Calculated properties

| Crystal | Symmetry | Functional | Result |
|---|---|---|---|
| C20H13N3S | P-1, no. 2 | r²SCAN+SOC | VB spin splitting 0.00 meV; k-linear spin-splitting coefficient of the valence band 0.00 eV Å; CB spin splitting 0.00 meV; conduction band spin splitting parameter α_c 0.00 eV Å |
| Cs6HBr5 | C2/m | r²SCAN+SOC | VB spin splitting 0.00 meV; k-linear spin-splitting coefficient of the valence band 0.00 eV Å; CB spin splitting 0.00 meV; conduction band spin splitting parameter α_c 0.00 eV Å |
| Cs4Au2BiAs | Amm2, no. 38 | r²SCAN+SOC | VB spin splitting 8 meV; k-linear spin-splitting coefficient of the valence band 0.18 eV Å; CB spin splitting 7 meV; conduction band spin splitting parameter α_c 0.20 eV Å |
| LiSnCl3 | R3c, no. 161 | r²SCAN+SOC | VB spin splitting 12 meV; CB spin splitting 32 meV; conduction band spin splitting parameter α_c 0.32 eV Å |
| La2SeS2 | P-3m1, no. 164 | r²SCAN+SOC | VB spin splitting 0.00 meV; k-linear spin-splitting coefficient of the valence band 0.00 eV Å; CB spin splitting 0.00 meV; conduction band spin splitting parameter α_c 0.00 eV Å |
| Tl3Sc(PO4)2 | P-3m1 | r²SCAN+SOC | VB spin splitting 0.00 meV; k-linear spin-splitting coefficient of the valence band 0.00 eV Å; CB spin splitting 0.00 meV; conduction band spin splitting parameter α_c 0.00 eV Å |
| C22H36N2O8S2 | P-1, no. 2 | r²SCAN+SOC | VB spin splitting 0.00 meV; k-linear spin-splitting coefficient of the valence band 0.00 eV Å; CB spin splitting 0.00 meV; conduction band spin splitting parameter α_c 0.00 eV Å |
| AlPSe4 | P-42c, no. 112 | r²SCAN+SOC | VB spin splitting 0.00 meV; CB spin splitting 0.00 meV |
| ScGaTeO6 | P-31c, no. 163 | r²SCAN+SOC | VB spin splitting 0.00 meV; k-linear spin-splitting coefficient of the valence band 0.00 eV Å; CB spin splitting 0.00 meV; conduction band spin splitting parameter α_c 0.00 eV Å |
| LiMgBr3 | C2/m | r²SCAN+SOC | VB spin splitting 0.00 meV; k-linear spin-splitting coefficient of the valence band 0.00 eV Å; CB spin splitting 0.00 meV; conduction band spin splitting parameter α_c 0.00 eV Å |
| YScO2(O2) | Cm, no. 8 | r²SCAN+SOC | VB spin splitting 2 meV; CB spin splitting 2 meV |
| Rb2CaH2Cl2 | I4/mmm | r²SCAN+SOC | VB spin splitting 0.00 meV; k-linear spin-splitting coefficient of the valence band 0.00 eV Å; CB spin splitting 0.00 meV; conduction band spin splitting parameter α_c 0.00 eV Å |
| M'-LuTaO4 | - | r²SCAN+SOC | VB spin splitting 0.00 meV; k-linear spin-splitting coefficient of the valence band 0.00 eV Å; CB spin splitting 0.00 meV; conduction band spin splitting parameter α_c 0.00 eV Å |
| Rb6OBr4 | R-3c | r²SCAN+SOC | VB spin splitting 0.00 meV; k-linear spin-splitting coefficient of the valence band 0.00 eV Å; CB spin splitting 0.00 meV; conduction band spin splitting parameter α_c 0.00 eV Å |
| K3TaTe3S | R3m, no. 160 | r²SCAN+SOC | VB spin splitting 0.00 meV; CB spin splitting 0.00 meV |
| SrPdP2O7 | Imma, no. 74 | r²SCAN+SOC | VB spin splitting 0.00 meV; k-linear spin-splitting coefficient of the valence band 0.00 eV Å; CB spin splitting 0.00 meV; conduction band spin splitting parameter α_c 0.00 eV Å |
| BiScGeO5 | C2/c, no. 15 | r²SCAN+SOC | VB spin splitting 0.00 meV; k-linear spin-splitting coefficient of the valence band 0.00 eV Å; CB spin splitting 0.00 meV; conduction band spin splitting parameter α_c 0.00 eV Å |
| Tl6CdF8 | R-3, no. 148 | r²SCAN+SOC | VB spin splitting 0.00 meV; k-linear spin-splitting coefficient of the valence band 0.00 eV Å; CB spin splitting 0.00 meV; conduction band spin splitting parameter α_c 0.00 eV Å |
| AsPO4 | Pnma | r²SCAN+SOC | VB spin splitting 0.00 meV; k-linear spin-splitting coefficient of the valence band 0.00 eV Å; CB spin splitting 0.00 meV; conduction band spin splitting parameter α_c 0.00 eV Å |
| CaCF | C2/m, no. 12 | r²SCAN+SOC | VB spin splitting 0.00 meV; k-linear spin-splitting coefficient of the valence band 0.00 eV Å; CB spin splitting 0.00 meV; conduction band spin splitting parameter α_c 0.00 eV Å |
| CsNbOBr4 | C2, no. 5 | r²SCAN+SOC | VB spin splitting 60 meV; k-linear spin-splitting coefficient of the valence band 0.53 eV Å; CB spin splitting 17 meV |
| Cs2CeAs2O6 | C2/m, no. 12 | r²SCAN+SOC | VB spin splitting 0.00 meV; k-linear spin-splitting coefficient of the valence band 0.00 eV Å; CB spin splitting 0.00 meV; conduction band spin splitting parameter α_c 0.00 eV Å |
| KBa2Al2F11 | I4/mmm, no. 139 | r²SCAN+SOC | VB spin splitting 0.00 meV; k-linear spin-splitting coefficient of the valence band 0.00 eV Å; CB spin splitting 0.00 meV; conduction band spin splitting parameter α_c 0.00 eV Å |
| KNa3Ag2Sb2 | Pm, no. 6 | r²SCAN+SOC | VB spin splitting 0.00 meV; CB spin splitting 0.00 meV; conduction band spin splitting parameter α_c 0.06 eV Å |